First-principles data

When Mg2Pd3Au2 in C2/m, No. 12 is calculated with DFT (r2SCAN), the hull distance is 60 meV/atom, the crystal binding energy relative to isolated atoms is 3.74 eV per atom, the D(EF) is 0.35 per eV per atom, the unrenormalised electronic heat capacity coefficient is 5.74 mJ/(mol K²), the mass density is 11.23 g/cm³ and the formation energy E_f calculated with spin–orbit coupling (SOC) is -0.522 eV per atom.